Compound & Space group & Functional & Plasma frequency [eV] & RMS Fermi velocity [×10⁵ m/s] & ρ_0 × λ [×10⁻¹⁶ Ω m²] & Plasma frequency along the direction where it is lowest [eV] & Maximum plasma energy ħω_p [eV] & ρ × λ (best axis) [×10⁻¹⁶ Ω m²] \\
\hline
La2IrPdAs2O2 & P-4m2 & r2SCAN meta-GGA & 3.66 & 4.48 & 19.3 & 0.44 & 4.47 & 12.9 \\